We ran r2SCAN on Mg4As2O [I4/mmm] and found that its vibrational entropy (50 K) is 13.3 J/(mol K), its vibrational entropy (100 K) is 53.9 J/(mol K), its vibrational entropy (200 K) is 133.0 J/(mol K), its vibrational entropy (298 K) is 191.8 J/(mol K), its vibrational entropy (600 K) is 305.9 J/(mol K) and its vibrational entropy (1000 K) is 393.4 J/(mol K).